DFT results

[CCSD(T) embedded in RPA+] monoclinic zirconia, F–vacancy pair moving on the O sublattice, +1 charge state (remark: this method missed its lab check): E_mig (within the (1 0 0) plane) = 2.61 eV
[CCSD(T) embedded in RPA+] rhombohedral yttrium oxyfluoride, migration of the H interstitial, +1 charge state (remark: this method missed its lab check): E_mig (within the (0 0 1) plane) = 0.42 eV
[HSE06] rock-salt calcium oxide, O vacancy migration, +2 charge state (remark: not checked against measurements): migration barrier for the shortest hop (3.39 Å) = 1.82 eV
[RPA+ on r2SCAN's orbitals] θ-alumina, migration of the H interstitial, +1 charge state (remark: this method missed its lab check): E_mig for diffusion along [0 1 0] = 0.38 eV
[HSE06] Ga2O3 in C2/m, Ti migration by the vacancy mechanism, β-phase, on Ga's site, paired with a vacancy of Ga, charge -2: migration barrier height along [0 1 0] = 2.56 eV, highest saddle-point energy for solute jumps = 2.56 eV
[HSE06] InP in F-43m, Cu migration by the interstitial mechanism, zinc-blende, charge +1: migration barrier in all three dimensions = 0.74 eV
[r2SCAN] α-quartz germanium dioxide, migration of the In interstitial, +3 charge state (remark: this method missed its lab check): E_mig for diffusion along [0 0 1] = 0.43 eV
[r2SCAN] fcc silver, Al–vacancy pair moving on the Ag sublattice: migration barrier in all three dimensions = 0.51 eV, highest saddle-point energy for solute jumps = 0.50 eV, activation energy for diffusion (E_a) = 1.31 eV, formation energy of a vacancy = 0.86 eV, E_b(sol–vac) (attraction positive) = 0.07 eV [expt.: Ag (phase not stated): activation energy of diffusion 1.65 eV (for Al, 873 to 1223 K, tracer)]
[r2SCAN] zinc-blende aluminum arsenide, migration of the B interstitial, +1 charge state: migration energy for three-dimensional diffusion = 0.33 eV